1. YNiIrGe<sub>2</sub> (P4/nmm, tetragonal): r2SCAN reflectance (λ = 450 nm) 46 %, reflectance (λ = 550 nm) 50 %, reflectance (λ = 633 nm) 47 %, reflectance (λ = 650 nm) 48 %
2. CrB-type NbB (Cmcm, orthorhombic): PBEsol+DMFT largest screened d-shell local moment in the paramagnetic phase 0.000 μB, largest instantaneous d-shell magnetic moment 1.683 μB, ratio of the quasiparticle effective mass to the band mass 1.069
3. K<sub>3</sub>Y(BO<sub>3</sub>)<sub>2</sub> (Pnnm, orthorhombic), T = 300 K: r2SCAN thermal-conductivity-weighted median phonon group velocity 2.1 km/s
4. VFe<sub>6</sub>Rh (P4/mmm, tetragonal): r2SCAN V atomic magnetic moment μ(V) -1.80 μB, Rh atomic magnetic moment μ(Rh) 0.97 μB